- tetragonal AgV2Ba2O6 in I4/mmm: PBE+U net moment 0.00 μB/formula unit
- MnTiVS4 in Cm: N12 (remark: other calculations of this phase find no net moment) magnetic moment 2.34 μB/formula unit
- Mg3Mn2FePt6 in Cmmm: r²SCAN (remark: not the ground state) magnetic moment 12.85 μB per formula unit
- Cs2Pd3Te4 in Fmmm: r²SCAN magnetic moment 0.00 μB per formula unit